Simulation summary

At the r2SCAN and HSE06 level, BaMgF6 (C2/m) shows an ε∞ of 2.68, a phonon contribution to the static permittivity of 5.17, a n of 1.64, a refractive index anisotropy (Δn) of 0.580, a reflectance R (hν < Eg) of 0.058 and an electronic polarizability volume of 10.0 Å³ per formula unit.